Task: estimate the rev-vdW-DF2 result for Ta7PdSe (space group P4/nmm).
Answer: net magnetic moment 0.0 μB per atom

Q: What does DD-RSH-CAM+SOC give for Cs2AgRhCl6 (space group P-3m1) (-1% biaxial strain in the (10-10) plane)?
A: The computed band gap is 5.0 eV.

Q: What does r2SCAN give for MgRu2O6 (space group P42/mnm, no. 136)?
A: The mean on site force constant (Mg) is 158 N/m, the mean on site force constant (Ru) is 517 N/m and the mean on site force constant (O) is 226 N/m.

Q: What does HSE06 give for Na2CaZrSe4 (space group P2/m, no. 10)?
A: The computed band gap is 1.4 eV.

Q: What does r2SCAN give for Zn3MnS4 (space group P3m1, no. 156)?
A: The distance to the next valence band of its spin is 0.04 eV.

Q: What does r2SCAN give for La5Al2Bi (space group I4/mcm, no. 140)?
A: The states at the Fermi level per eV per atom of its element (La 5d) is 1.03, the states at the Fermi level per eV per atom of its element (La 4f) is 0.084, the states at the Fermi level per eV per atom of its element (Al 3p) is 0.34, the states at the Fermi level per eV per atom of its element (Bi 6s) is 0.012 and the states at the Fermi level per eV per atom of its element (Bi 6p) is 0.11.

Q: What does r2SCAN give for Y3AlO6 (space group Cmc21)?
A: The strongest infrared line is 401 cm-1, the strongest infrared line's intensity is 725 km/mol, the total infrared intensity is 7845 km/mol and the highest polar longitudinal frequency is 800 cm-1.

Q: What does r2SCAN give for ordered NiGe0.5Si0.5 (space group Pmc21, no. 26)?
A: The computed band gap is 0.0 eV.

Task: estimate the HSE06 result for Cu6CrO8 (space group Fm-3m, no. 225).
Answer: largest atomic moment 2.08 μB, magnetisation 0.00 T and lead of parallel spins over the best other order -1 meV per magnetic atom

Task: estimate the HSE06 result for Hf2Pt2SSe7 (space group P3m1, no. 156) (remark: doubtful).
Answer: computed band gap 0.2 eV

Task: estimate the r2SCAN result for a configurationally random alloy of Zr0.75La0.25Ge (space group Pnma, no. 62).
Answer: mixing energy 105.5 meV/atom, interaction parameter 1.125 eV per shared site, net spin moment 0.00 μB/atom, density 7.01 g/cm³ and volume above Vegard's law 0.6 %

Task: estimate the r2SCAN result for AuCrS4 (space group P2/m, no. 10) (at 600 K).
Answer: frequency below which heat is carried (50%) 74 cm-1 and frequency below which heat is carried (90%) 150 cm-1